DFT results

formula & space group & case & expt. & theory & result \\
\hline
KTb2CuS4 & Cmcm & (011) surface, ending in S over K and Tb and, on the other side, ending in Cu over S and S & - & r2SCAN meta-GGA & mean specific surface energy 0.64 J m⁻²; energy of occupied surface states above the valence band maximum 0.28 eV; directionally averaged mean tensile surface stress f 0.2 N/m \\
cubic Y2O3 & Ia-3 & (110) surface, ending in YO2 over O, 2 Y, O, YO2 and YO3 and, on the other side, ending in YO3 over 2 Y, 3 O, Y, YO2, O, 2 Y, O, YO2, Y, 3 O, 2 Y, YO3 and YO2 & Y2O3 (cubic, Ia-3): mean surface energy = 1.66 J/m² (surface enthalpy) & r2SCAN meta-GGA & mean specific surface energy 1.35 J m⁻²; energy of occupied surface states above the valence band maximum 0.39 eV; unoccupied surface-state depth (E$_c$ − E$_{ss}$) 0.77 eV; directionally averaged mean tensile surface stress f 0.3 N/m \\
ScFe4Al & F-43m & (100) surface, ending in half a plane of Fe over Al and, on the other side, ending in half a plane of Fe over Sc & - & r2SCAN meta-GGA & mean specific surface energy 2.01 J m⁻²; directionally averaged mean tensile surface stress f 0.8 N/m \\
Co2Al5 & P63/mmc & (0001) surface, ending in Al over 3 Al and, on the other side, ending in 3 Al over Co4Al3 & - & r2SCAN meta-GGA & mean specific surface energy 1.61 J m⁻²; directionally averaged mean tensile surface stress f 1.5 N/m \\
wurtz-stannite AgCd$_2$GaS$_4$(100) slab & - & outermost layer AgGaS$_2$, subsurface S and, on the other side, outermost layer S, subsurface 2 Cd & - & r2SCAN meta-GGA & mean specific surface energy 0.43 J m⁻²; directionally averaged mean tensile surface stress f 0.2 N/m \\
cubic Laves phase ZrCo$_2$(110) slab & - & outermost layer a half layer of Co, subsurface ZrCo & - & r2SCAN meta-GGA & mean specific surface energy 2.41 J m⁻²; directionally averaged mean tensile surface stress f 1.5 N/m \\
colusite Cu$_{13}$Ge$_3$MoS$_{16}$(100) slab & - & outermost layer Cu$_5$Ge (out of Cu$_7$Ge), subsurface 8 S, Cu$_6$Ge$_2$Mo, 8 S, Cu$_7$Ge and 8 S and, on the other side, outermost layer 2 Cu (out of Cu$_7$Ge), subsurface 8 S & - & r2SCAN meta-GGA & mean specific surface energy 0.71 J m⁻²; directionally averaged mean tensile surface stress f -0.2 N/m \\
La$_2$MgO$_4$ (lanthanum magnesium oxide) & I4/mmm, no. 139 & (101)-oriented surface, outermost layer MgO, subsurface O and, on the other side, outermost layer O, subsurface La & - & r2SCAN meta-GGA & mean specific surface energy 0.94 J m⁻²; directionally averaged mean tensile surface stress f 0.6 N/m \\
Cu$_2$GaAlS$_4$ (copper gallium aluminum sulfide) & I$\bar{4}$, no. 82 & (102)-oriented surface, outermost layer Cu$_2$GaAlS$_4$, subsurface Cu$_2$GaAlS$_4$ & - & r2SCAN meta-GGA & mean specific surface energy 0.66 J m⁻²; energy of occupied surface states above the valence band maximum 0.29 eV; unoccupied surface-state depth (E$_c$ − E$_{ss}$) 0.25 eV; directionally averaged mean tensile surface stress f 0.3 N/m \\
intermetallic Sr$_2$IrPd$_3$Sn$_4$(001) slab & P$\bar{4}$m2, no. 115 & outermost layer Sr, subsurface Sn and, on the other side, outermost layer Pd, subsurface 2 Sn & - & r2SCAN meta-GGA & mean specific surface energy 1.03 J m⁻²; directionally averaged mean tensile surface stress f -0.8 N/m \\
ZnSiAsP(20$\bar{1}$) slab & Cc, no. 9 & outermost layer SiAs, subsurface ZnP and, on the other side, outermost layer ZnP, subsurface SiAs & - & r2SCAN meta-GGA & mean specific surface energy 0.87 J m⁻²; unoccupied surface-state depth (E$_c$ − E$_{ss}$) 0.68 eV; directionally averaged mean tensile surface stress f 0.8 N/m \\
Hg3SeS2 & Cmc21 & (110) surface, ending in Hg2S2 over Hg2SeS and, on the other side, ending in Hg2SeS over Hg2SeS & - & r2SCAN+rVV10 & mean specific surface energy 0.27 J m⁻²; directionally averaged mean tensile surface stress f 0.0 N/m \\
intermetallic ScAu$_3$(010) slab & Pmmn, no. 59 & outermost layer ScAu, subsurface 2 Au and, on the other side, outermost layer 2 Au, subsurface ScAu & - & r2SCAN meta-GGA & mean specific surface energy 1.27 J m⁻²; directionally averaged mean tensile surface stress f 1.1 N/m \\
Sc$_3$GaN (scandium gallium nitride) & Pm$\bar{3}$m, no. 221 & (100)-oriented surface, outermost layer ScGa, subsurface Sc$_2$N and, on the other side, outermost layer Sc$_2$N, subsurface ScGa & - & r2SCAN meta-GGA & mean specific surface energy 1.48 J m⁻²; directionally averaged mean tensile surface stress f 1.9 N/m \\
Ba$_3$Mn$_2$PtO$_9$ (barium manganese platinum oxide) & R$\bar{3}$m, no. 166 & (10$\bar{1}$1)-oriented surface, outermost layer Ba, subsurface O and, on the other side, outermost layer BaO, subsurface Ba & - & r2SCAN+U & mean specific surface energy 0.83 J m⁻²; energy of occupied surface states above the valence band maximum 0.13 eV; unoccupied surface-state depth (E$_c$ − E$_{ss}$) 0.55 eV; directionally averaged mean tensile surface stress f 0.6 N/m \\
intermetallic Sr$_2$Au$_3$GaAl$_4$(001) slab & P$\bar{4}$m2, no. 115 & outermost layer Sr, subsurface Au and, on the other side, outermost layer Al, subsurface AuGa & - & r2SCAN meta-GGA & mean specific surface energy 1.15 J m⁻²; directionally averaged mean tensile surface stress f 0.3 N/m \\
Zr5CoSb3 & P63/mcm & (0001) surface, ending in Zr3Sb3 over Zr2Co and, on the other side, ending in Zr2Co over Zr3Sb3 & - & r2SCAN meta-GGA & mean specific surface energy 1.35 J m⁻²; directionally averaged mean tensile surface stress f 1.5 N/m \\
Eu$_3$Al$_2$P$_4$ (europium aluminum phosphide) & C2/c, no. 15 & (001)-oriented surface, outermost layer a half layer of Eu, subsurface Al & - & r2SCAN meta-GGA & mean specific surface energy 0.76 J m⁻²; directionally averaged mean tensile surface stress f 0.3 N/m \\